DFT results

We ran r²SCAN on OsThH₆ (R3̄m) (pressurized to 2 GPa) and found that its change in cell volume is -1.793 %.

We ran r²SCAN on NiCeSi (I4₁md) and found that its elastic stiffness C11 is 121 GPa, its elastic stiffness C12 is 73.1 GPa, its elastic stiffness C13 is 80.9 GPa, its elastic stiffness C33 is 165 GPa, its elastic stiffness C44 is 28.5 GPa and its elastic stiffness C66 is 40.4 GPa.